crystal, symmetry, functional, result
orthorhombic Nb6W5Mo, #71, r2SCAN, energy above hull (E_hull) 21 meV per atom; energy of cohesion 7.06 eV/atom; Fermi-level density of states 0.57 per eV per atom; bare Sommerfeld coefficient 16.2 mJ/(mol K²); mass per unit volume 12.99 g/cm3; formation energy per atom including spin-orbit coupling -0.038 eV/atom
CaZn2Al3, P6/mmm, r2SCAN, energy above hull (E_hull) 63 meV per atom; energy of cohesion 2.85 eV/atom; Fermi-level density of states 0.43 per eV per atom; bare Sommerfeld coefficient 6.06 mJ/(mol K²); mass per unit volume 3.75 g/cm3
Zr4TiZn, Cmmm, r2SCAN, energy above hull (E_hull) 50 meV per atom; energy of cohesion 4.88 eV/atom; Fermi-level density of states 0.84 per eV per atom; bare Sommerfeld coefficient 11.88 mJ/(mol K²); mass per unit volume 6.31 g/cm3
orthorhombic Mg3Zn2Ga, #65, r2SCAN, energy above hull (E_hull) 77 meV per atom; energy of cohesion 1.90 eV/atom; Fermi-level density of states 0.32 per eV per atom; bare Sommerfeld coefficient 4.44 mJ/(mol K²); mass per unit volume 4.26 g/cm3
orthorhombic Bi2PuO6, #71, r2SCAN, energy above hull (E_hull) 63 meV per atom; energy of cohesion 4.64 eV/atom; Fermi-level density of states 0.22 per eV per atom; bare Sommerfeld coefficient 4.77 mJ/(mol K²); mass per unit volume 10.47 g/cm3; formation energy per atom including spin-orbit coupling -1.789 eV/atom
monoclinic Ce6S5Cl, #12, r2SCAN, energy above hull (E_hull) 10 meV per atom; energy of cohesion 5.58 eV/atom; Fermi-level density of states 0.89 per eV per atom; bare Sommerfeld coefficient 25.1 mJ/(mol K²); mass per unit volume 5.88 g/cm3
Ag3ZrF8, Pm-3m, r2SCAN, energy above hull (E_hull) 58 meV per atom; energy of cohesion 4.15 eV/atom; Fermi-level density of states 0.70 per eV per atom; bare Sommerfeld coefficient 19.8 mJ/(mol K²); mass per unit volume 5.82 g/cm3
hexagonal V6Ge2B, #189, r2SCAN, energy above hull (E_hull) 49 meV per atom; energy of cohesion 5.14 eV/atom; Fermi-level density of states 0.58 per eV per atom; bare Sommerfeld coefficient 12.33 mJ/(mol K²); mass per unit volume 6.68 g/cm3